First-principles data

orthorhombic EuMgAg [Pnma] | DFT (PBE) | total spin moment per formula unit 0.00 μB
Li2PbGeO4 [I-42m] | DFT (r2SCAN) | total spin moment per formula unit 0.00 μB
Ge3SeS2 [P3m1] | rev-vdW-DF2 | total spin moment per formula unit 0.00 μB
SrAgTeF [P4/nmm] | r2SCAN+rVV10 | total spin moment per formula unit 0.00 μB
cubic MnGa [P213] | DFT (r2SCAN) (remark: another spin order may be lower) | total spin moment per formula unit 3.18 μB
GaAl4N5 [R3m] | DFT (r2SCAN) | total spin moment per formula unit 0.00 μB
tetragonal Hf15Ni29CdAl15 [I-4] | DFT (r2SCAN) | total spin moment per formula unit 0.00 μB
RbRa2Ni2F9 [R3m] | r2SCAN+U | total spin moment per formula unit 0.00 μB
orthorhombic CoAl4 [Imma] | DFT (r2SCAN) | total spin moment per formula unit 0.00 μB
rhombohedral NbV2MoO6 [R3] | DFT (PBEsol) (remark: doubtful; another spin order may be lower) | total spin moment per formula unit 1.92 μB
L12-ordered Pt3Co | vdW-DF-cx | total spin moment per formula unit 2.85 μB
monoclinic Sc2Br2Cl [C2/m] | DFT (r2SCAN) | total spin moment per formula unit 0.00 μB
tetragonal LiTlTe2 [I-42d] | r2SCAN+rVV10 | total spin moment per formula unit 0.00 μB
cubic NaBaIrH6 [F-43m] | DFT (r2SCAN) | total spin moment per formula unit 0.00 μB
rhombohedral CrAlH6 [R-3] | PBEsol+U+SOC (remark: another spin order may be lower) | total spin moment per formula unit 3.00 μB
trigonal YSnSbO6 [P321] | DFT (r2SCAN) | total spin moment per formula unit 0.00 μB
orthorhombic Ca2Cr2O5 [Ima2] | r2SCAN+U | total spin moment per formula unit 0.00 μB
BaMoS4 [C2/m] | vdW-DF3-opt2 | total spin moment per formula unit 0.00 μB
A15 W3Si | DFT (PBE) | total spin moment per formula unit 0.00 μB
trigonal Y3Mg2N4Cl [P-3m1] | DFT (r2SCAN) | total spin moment per formula unit 0.00 μB
monoclinic Y2CoTi2N5 [C2/m] | DFT (r2SCAN) | total spin moment per formula unit 2.0 μB
orthorhombic Ca4Co6MoO16 [Fmm2] | PBE+U | total spin moment per formula unit 0.00 μB
monoclinic PbHf2O5 [C2/m] | DFT (r2SCAN) | total spin moment per formula unit 0.00 μB
cubic PtAlSn [F-43m] | DFT (r2SCAN) | total spin moment per formula unit 0.00 μB
orthorhombic U4SbPN4 [Cmmm] | SOGGA (remark: another spin order may be lower) | total spin moment per formula unit 5.95 μB
orthorhombic AgNiF4 [Cmmm] | DFT (PBE) (remark: doubtful) | total spin moment per formula unit 1.07 μB
cubic K2IrVO6 [Fm-3m] | DFT (r2SCAN) | total spin moment per formula unit 1.82 μB
triclinic K2V4O9 [P-1] | r2SCAN+U | total spin moment per formula unit 0.00 μB
tetragonal Cs2NpF8 [I4/mmm] | r2SCAN+U | total spin moment per formula unit 1.00 μB
orthorhombic Co3AlCu3 [Imm2] | DFT (PBEsol) (remark: another spin order may be lower) | total spin moment per formula unit 4.33 μB
tetragonal Li2TaNbO4 [I-4m2] | DFT (r2SCAN) | total spin moment per formula unit 0.00 μB
1T-CrTe2 [P-3m1] | rVV10 | total spin moment per formula unit 2.45 μB